CaY2Si2S8 in Cc was studied in r2SCAN shifted to the HSE06 gap, where its refractive index at 589 nm (along b) equals 2.37, its refractive index at 589 nm (at 7° from a) equals 2.38 and its refractive index at 589 nm (nearly perpendicular to the ab plane) equals 2.42.

Within r2SCAN+rVV10 shifted to the HSE06 gap, Cs2TlI3 in Immm is found to have a refractive index at 589 nm (along a) of 1.97, a refractive index at 589 nm (along b) of 1.96 and a refractive index at 589 nm (along c) of 1.94.

Within r2SCAN+rVV10 shifted to the HSE06 gap, Fr2InBr5 in I4mm is found to have a refractive index at 589 nm (across c) of 1.83 and a refractive index at 589 nm (along c) of 1.77.

Li3CuAt4 in I-42m was studied in r2SCAN shifted to the HSE06 gap+SOC, where its refractive index at 589 nm (across c) equals 2.13 and its refractive index at 589 nm (along c) equals 2.12.

Within r2SCAN+U shifted to the HSE06 gap, Li5MoO5 in C2/m is found to have a refractive index at 589 nm (at 26° from a) of 1.99, a refractive index at 589 nm (at 22° from b) of 2.18 and a refractive index at 589 nm (at 50° from c) of 2.21.

TiV3(PO4)6 in R3 was studied in r2SCAN+U shifted to the HSE06 gap, where its refractive index at 589 nm (across c) equals 2.47 and its refractive index at 589 nm (along c) equals 2.56.

Tl4Pm3BiS8 in R-3m was studied in r2SCAN+rVV10 shifted to the HSE06 gap, where its refractive index at 589 nm (across c) equals 3.10 and its refractive index at 589 nm (along c) equals 3.13.

Within r2SCAN+rVV10 shifted to the HSE06 gap, C6H10AuCl in P41 is found to have a refractive index at 589 nm (across c) of 1.84 and a refractive index at 589 nm (along c) of 1.74.

Within r2SCAN+rVV10 shifted to the HSE06 gap, C12H20Cl2CuN4O12 in P-1 is found to have a refractive index at 589 nm (at 48° from c) of 1.55, a refractive index at 589 nm (at 36° from b) of 1.68 and a refractive index at 589 nm (at 53° from a) of 1.70.

Within r2SCAN+U shifted to the HSE06 gap, PtCrTaO6 in P42nm is found to have a refractive index at 589 nm (across c) of 2.46 and a refractive index at 589 nm (along c) of 2.63.

Ba4BiTe2Cl in I4/mmm was studied in r2SCAN shifted to the HSE06 gap+SOC, where its refractive index at 589 nm (across c) equals 2.78 and its refractive index at 589 nm (along c) equals 2.62.

Within r2SCAN+U shifted to the HSE06 gap, Li2MnIrO6 in C2 is found to have a refractive index at 589 nm (along a) of 2.87, a refractive index at 589 nm (perpendicular to the ab plane) of 2.97 and a refractive index at 589 nm (along b) of 3.03.

Within r2SCAN shifted to the HSE06 gap, BaCd2F6 in P-31m is found to have a refractive index at 589 nm (across c) of 1.49 and a refractive index at 589 nm (along c) of 1.48.

LaCeBr6 in P-6 was studied in r2SCAN+U shifted to the HSE06 gap, where its refractive index at 589 nm (across c) equals 1.92 and its refractive index at 589 nm (along c) equals 1.97.

Within r2SCAN+rVV10 shifted to the HSE06 gap, C10H5F3N4S in P-1 is found to have a refractive index at 589 nm (at 36° from b) of 1.53, a refractive index at 589 nm (at 43° from a) of 2.01 and a refractive index at 589 nm (at 31° from c) of 2.51.

C13H11BF2N2O in P-1 was studied in r2SCAN+rVV10 shifted to the HSE06 gap, where its refractive index at 589 nm (nearly perpendicular to the ac plane) equals 1.68, its refractive index at 589 nm (at 26° from c) equals 1.98 and its refractive index at 589 nm (at 25° from a) equals 2.08.